| Crystal | Space group | Functional | Remark | Result | observed |
|---|---|---|---|---|---|
| cubic MnY2Se4 | Fd-3m, No. 227 | r2SCAN+rVV10 | - | energy above the hull (EAH) 20 meV atom⁻¹; energy of cohesion 5.09 eV/atom; D_calc 4.75 g/cm³ | - |
| Sr2NiSbO6 | I4/m | r2SCAN+U | - | energy above the hull (EAH) 37 meV atom⁻¹; D_calc 6.17 g/cm³; formation energy with SOC -2.203 eV/atom | - |
| trigonal PuTlLiCl6 | P-31c, No. 163 | r2SCAN+U | - | energy above the hull (EAH) 12 meV atom⁻¹; D_calc 4.03 g/cm³ | - |
| BeAlH5 | P21 | r²SCAN | - | energy above the hull (EAH) 13 meV atom⁻¹; energy of cohesion 2.79 eV/atom; D_calc 1.10 g/cm³ | - |
| orthorhombic WK3N3 | Cmcm, No. 63 | r²SCAN | - | energy above the hull (EAH) 0.0 meV atom⁻¹; energy of cohesion 4.14 eV/atom; D_calc 4.10 g/cm³; formation energy with SOC -0.580 eV/atom | - |
| orthorhombic C6H8CdN10O2 | Fdd2, No. 43 | r2SCAN+rVV10 | - | energy above the hull (EAH) 204 meV atom⁻¹; energy of cohesion 4.60 eV/atom; D_calc 2.12 g/cm³ | - |
| cubic CrInCs2Cl6 | Fm-3m, No. 225 | r2SCAN+U+rVV10 | - | energy above the hull (EAH) 28 meV atom⁻¹; D_calc 3.68 g/cm³ | - |
| Rb2Gd2TeS3 | P3m1 | r2SCAN+rVV10 | - | energy above the hull (EAH) 27 meV atom⁻¹; energy of cohesion 4.73 eV/atom; D_calc 4.95 g/cm³; formation energy with SOC -1.983 eV/atom | - |
| LiMnVO4 | Cmcm | r2SCAN+U | - | energy above the hull (EAH) 0.0 meV atom⁻¹; D_calc 3.71 g/cm³ | - |
| orthorhombic AlInCa2S5 | Cmc21, No. 36 | r²SCAN | - | energy above the hull (EAH) 37 meV atom⁻¹; energy of cohesion 4.40 eV/atom; D_calc 3.26 g/cm³ | - |
| monoclinic CeCaBr6 | C2/m, No. 12 | r2SCAN+rVV10 | - | energy above the hull (EAH) 32 meV atom⁻¹; energy of cohesion 3.86 eV/atom; D_calc 4.00 g/cm³ | - |
| monoclinic V2CeBa3O9 | C2, No. 5 | r2SCAN+U | - | energy above the hull (EAH) 70 meV atom⁻¹; D_calc 6.28 g/cm³ | - |
| monoclinic PaRb2CsO4 | C2/m, No. 12 | r²SCAN | - | energy above the hull (EAH) 3 meV atom⁻¹; energy of cohesion 5.09 eV/atom; D_calc 5.85 g/cm³; formation energy with SOC -2.608 eV/atom | - |
| monoclinic Fe3O4 (ferrosoferric oxide) | P21, No. 4 | r2SCAN+U | - | energy above the hull (EAH) 14 meV atom⁻¹; D_calc 5.06 g/cm³ | Fe3O4 (magnetite, inverse spinel, Fd-3m): density = 5.18 g/cm³ |
| Ruddlesden-Popper Mn2Sr3O7 | - | r2SCAN+U | - | energy above the hull (EAH) 13 meV atom⁻¹; D_calc 5.56 g/cm³ | - |
| rhombohedral K3B6O10Br | R3m, No. 160 | r²SCAN | - | energy above the hull (EAH) 0.0 meV atom⁻¹; energy of cohesion 6.01 eV/atom; D_calc 2.68 g/cm³ | - |
| cubic cadmium indium sulfide | - | r²SCAN | - | energy above the hull (EAH) 0.0 meV atom⁻¹; energy of cohesion 3.34 eV/atom; D_calc 4.80 g/cm³ | density = 4.85 g/cm³ (cadmoindite, given as specific gravity) |
| monoclinic InCa3N3 | P21/c, No. 14 | r²SCAN | - | energy above the hull (EAH) 51 meV atom⁻¹; energy of cohesion 4.05 eV/atom; D_calc 3.96 g/cm³ | - |
| monoclinic YLaCs2Se4 | P2/m, No. 10 | r2SCAN+rVV10 | - | energy above the hull (EAH) 9 meV atom⁻¹; energy of cohesion 4.68 eV/atom; D_calc 4.96 g/cm³ | - |
| trigonal CrCaLiF6 | P312, No. 149 | r2SCAN+U | - | energy above the hull (EAH) 0.0 meV atom⁻¹; D_calc 3.23 g/cm³ | - |
| monoclinic Pu3CuK2O12 | C2/m, No. 12 | r²SCAN | - | energy above the hull (EAH) 76 meV atom⁻¹; energy of cohesion 4.97 eV/atom; D_calc 6.05 g/cm³; formation energy with SOC -2.309 eV/atom | - |
| tetragonal HoNaCs2I6 | I4/m, No. 87 | r2SCAN+rVV10 | 4f levels left out | energy above the hull (EAH) 3 meV atom⁻¹; D_calc 4.62 g/cm³; formation energy with SOC -1.668 eV/atom | - |
| CsRbPbSe2 | C2/m | r2SCAN+rVV10 | - | energy above the hull (EAH) 87 meV atom⁻¹; energy of cohesion 3.02 eV/atom; D_calc 4.26 g/cm³; formation energy with SOC -0.975 eV/atom | - |
| C14H13BN6ORuS | P-1 | r2SCAN+rVV10 | - | energy above the hull (EAH) 294 meV atom⁻¹; energy of cohesion 5.08 eV/atom; D_calc 1.79 g/cm³ | - |